formula & symmetry & case & theory & paramagnetic DFT+DMFT gap [eV] & largest persistent on-site moment along one axis in the paramagnetic DMFT solution [μ_B] & largest DMFT instantaneous on-site magnetic moment (z component) [μ_B] & lab value \\
\hline
CoGa2O4 & P4_122 & double counting: following, bands: pbesol, kelvin: 600 & PBEsol+DMFT at 600 K, paramagnetic & 2.76 & 2.87 & 2.89 & CoGa2O4 (Fd-3m): optical gap 3.55 eV (single crystal, melt-grown bulk, ellipsometry) \\